DFT results

hcp CrH by AM05 -> E_form -0.1 eV/atom; vs lab value: formation enthalpy -6 kJ/mol, or -0.031 eV/atom (298 to 423 K)
BaCu₂Se₂ (barium copper selenide) [Fddd, #70] by DFT (r2SCAN) -> main component Vzz of the EFG tensor at Ba 4.99 ×10²¹ V/m², Ba-site field-gradient asymmetry parameter 0.42, abs(CQ) for Ba 28.5 MHz, highest-frequency Ba NQR line 14.7 MHz, main component Vzz of the EFG tensor at Cu 2.03 ×10²¹ V/m², Cu-site field-gradient asymmetry parameter 0.10
amorphous Co85B15 by DFT (r2SCAN) (remark: a learned potential made the glass) -> vibrational specific heat (harmonic, T = 500 K) 0.458 J/g·K, vibrational specific heat (harmonic, T = 600 K) 0.465 J/g·K
BaCoO₈P₂ [C2/m, #12] by r2SCAN+U -> Néel transition temperature 14 K, magnetic transition temperature from mean-field theory (MFT) 34 K, asymptotic Curie temperature -55 K, spin-wave bandwidth 23 meV, max. magnon speed 14 km/s, lowest magnon velocity 2.2 km/s
intermetallic MgAu₂ZnIn [P3m1, #156] by r2SCAN+SOC -> D(E) averaged from about 0.2 eV below to about 0.2 eV above EF 0.242 states/eV per atom
TaNbN2 [Imm2], -2% biaxial strain in the (001) plane by WC (remark: doubtful: the gap is so narrow that the bands may be inverted) -> average electron effective mass 0.40 mₑ
TaNi₂ deposited on InP(110) by r2SCAN with HSE06 band edges (remark: this method failed its lab check) -> electron barrier height 0.30 eV, hole barrier height 1.03 eV
Cu₂Lu₂S₃Se₃Sr₂ [Cm, #8] by WC (remark: doubtful: it includes the strain energy of another functional's geometry) -> E_form -1.7 eV/atom
intermetallic ScTiFe₄ [F4̄3m, #216], (1 0 0) face, outermost layer a half-occupied layer of Sc, subsurface 2 Fe by DFT (r2SCAN) -> surface formation energy 2.4 J/m^2
Ca₂ClN [R3̄m, #166] by DFT (r2SCAN) -> abs(CQ) for N 0.540 MHz, highest-frequency N NQR line 0.405 MHz, main component Vzz of the EFG tensor at Cl 2.67 ×10²¹ V/m², Cl-site field-gradient asymmetry parameter 0.00, abs(CQ) for Cl 5.27 MHz, highest-frequency Cl NQR line 2.63 MHz
LiLaW₂O₈ (lithium lanthanum tungsten oxide) [P1̄, #2] by hybrid DFT (HSE06) -> calculated minimum vertical gap between the valence and conduction bands 5.09 eV, bandgap calculated with spin–orbit coupling (SOC) 4.99 eV
AgBaNaS₃SnTe [P1, #1] by DFT (PBEsol) -> K0 29 GPa
As₄CdGeIn₂ [I4̄2m, #121], antimony atom occupying a germanium lattice site (Sb_Ge) by hybrid DFT (HSE06) -> ε(+/0) − Ev 0.47 eV, Ec − ε(+/0) 0.00 eV
wurtzite-derived N₂SiZn, zinc-site vacancy (V_Zn) by r2SCAN with HSE06 band edges (remark: further charges may be stable) -> ε(-/2-) − Ev 1.79 eV, Ec − ε(-/2-) 3.07 eV
CuRhF₆ (copper rhodium fluoride) [R3̄, #148] by DFT (r2SCAN) -> modulus of rigidity (G) 38.2 GPa, E 93.0 GPa, transverse contraction ratio 0.22, density 5.09 g/cc, bulk modulus 51.8 GPa, universal anisotropy 2.0
WMo₂Se₆ (tungsten molybdenum selenide) [P3m1, #156] by r2SCAN shifted to the HSE06 gap with spin–orbit coupling -> calculated absorption edge offset above Eg 0.29 eV, direct optical absorption onset E_onset at 10 μm⁻¹ 2.07 eV, absorption coefficient at 589 nm from direct transitions 11 per μm, ideal PCE at 0.5 μm absorber thickness (direct transitions only) 23.6 %
SnI₂ (tin iodide) [C2/m, #12], (2 0 1) face, outermost layer I, subsurface I and Sn by r2SCAN+rVV10 -> surface formation energy 0.2 J/m^2
KNaMoF6 [P-31c] by r2SCAN+U -> n-type DOS effective mass 11 mₑ, Nc at room temperature 8.8e+20 cm^-3, ΔE to next CB (same spin) 0.00 eV, spin splitting between the conduction band edges 1.07 eV, hole DOS mass mdh 25 mₑ, valence band effective density of states Nv at room temperature 3.2e+21 cm^-3
Li₂N₈OSi₄Sr₄ [P4/mnc, #128] by DFT (r2SCAN) -> abs(CQ) for O 1.09 MHz, highest-frequency O NQR line 0.326 MHz
orthorhombic PtSi(100) contact to tetragonal TlInTe₂(110) by r2SCAN+rVV10 with HSE06 band edges (remark: this method failed a lab check: a barrier's change between two metals on one substrate) -> electron barrier height 0.55 eV, hole barrier height 0.37 eV
intermetallic Cu₄ZnAl₃ [Pmma, #51] by DFT (r2SCAN) -> main component Vzz of the EFG tensor at Zn -0.43 ×10²¹ V/m², Zn-site field-gradient asymmetry parameter 0.06, abs(CQ) for Zn 1.27 MHz, highest-frequency Zn NQR line 0.380 MHz
ScInS₂ (scandium indium sulfide) [R3m, #160] by DFT (r2SCAN) -> calculated direct-gap volume deformation potential aV 3.42 eV, bulk modulus 44.4 GPa
RbOsF₆ (rubidium osmium fluoride) [R3̄, #148] by r2SCANh -> net magnetic moment μ 0.4 μ_B/atom
O₆PbRaTiZr [P4mm, #99] by DFT (r2SCAN) -> main component Vzz of the EFG tensor at Ra 0.031 ×10²¹ V/m², Ra-site field-gradient asymmetry parameter 0.00, main component Vzz of the EFG tensor at Pb -4.35 ×10²¹ V/m², Pb-site field-gradient asymmetry parameter 0.00, main component Vzz of the EFG tensor at Zr 13.3 ×10²¹ V/m², Zr-site field-gradient asymmetry parameter 0.00
CoGe2 [Cmce], -2% uniaxial strain along [100] by DFT (r2SCAN) -> longest Co bond length in the first coordination shell 2.486 Å, average strain perpendicular to the loading direction 0.554 %
Ge₄Si [I4/mmm, #139] by DFT (r2SCAN) -> product of resistivity and electron mean free path along the c direction 7.126 10⁻¹⁶ Ω m²
Sn4S3O3 [Cm] by rVV10 -> E_form -0.9 eV/atom
intermetallic Na₂Ba₂Mg₁₅ [R3̄m, #166], (101̄1) face by r2SCAN+rVV10 -> surface formation energy 0.7 J/m^2
Hg4Sn3PbS4 [P3m1] by DFT (PBEsol) -> K0 29 GPa
ScHfTi2N4 [P63/mmc], (10-10) surface by RPBE -> H adsorption energy (RPBE) -0.75 eV
β-AlLi₅O₄, temperature: 300 K by DFT (r2SCAN) -> lattice thermal conductivity along the a axis within a single 100 nm grain 7.3 W/m·K, intragrain lattice thermal conductivity along b for a grain size of 100 nm 6.3 W/m·K, lattice contribution to the thermal conductivity along c within one grain of size 100 nm 6.0 W/m·K
spinel MgSe₄Y₂ by TASK -> calculated electronic band gap 2.8 eV